{"formula": "PbBaSi2O6", "sg": "No. 63", "xc": "r²SCAN", "formation energy [eV per atom]": -2.82}